Q: What does r2SCAN+rVV10 shifted to the HSE06 gap give for FeCu$_{3}$Tl$_{2}$Te$_{4}$ (space group C222, no. 21)?
A: The refractive index extrapolated to infinite wavelength is 4.02, the ε$_{inf}$ is 16.2, the 589 nm refractive index is 3.10, the optical birefringence (λ → ∞) is 0.351, the double refraction for 589 nm light is 0.783 and the direct-transition absorption onset at α = 1 × 10⁴ cm⁻¹ is 0.90 eV.

Q: What does r2SCAN+U shifted to the HSE06 gap give for HfGeMoO$_{6}$ (space group P4$_{2}$nm, no. 102)?
A: The refractive index extrapolated to infinite wavelength is 2.23, the ε$_{inf}$ is 4.97, the 589 nm refractive index is 2.19, the optical birefringence (λ → ∞) is 0.107, the double refraction for 589 nm light is 0.106 and the direct-transition absorption onset at α = 1 × 10⁴ cm⁻¹ is 1.91 eV.

Task: estimate the r2SCAN+rVV10 shifted to the HSE06 gap result for C$_{7}$H$_{14}$BrNO (space group P$\bar{1}$, no. 2).
Answer: refractive index extrapolated to infinite wavelength 1.64, ε$_{inf}$ 2.69, 589 nm refractive index 1.66, optical birefringence (λ → ∞) 0.092, double refraction for 589 nm light 0.102 and reciprocal dispersive power 44

Task: estimate the r2SCAN+rVV10 shifted to the HSE06 gap result for CsF·2H$_{2}$O (space group Pmc2$_{1}$, no. 26).
Answer: refractive index extrapolated to infinite wavelength 1.44, ε$_{inf}$ 2.07, 589 nm refractive index 1.45, optical birefringence (λ → ∞) 0.003, double refraction for 589 nm light 0.002 and reciprocal dispersive power 83

Task: estimate the r2SCAN+rVV10 shifted to the HSE06 gap result for C$_{4}$H$_{10}$N$_{4}$O$_{6}$ (space group P2$_{1}$/c, no. 14).
Answer: refractive index extrapolated to infinite wavelength 1.61, ε$_{inf}$ 2.59, 589 nm refractive index 1.63, optical birefringence (λ → ∞) 0.260, double refraction for 589 nm light 0.271 and reciprocal dispersive power 48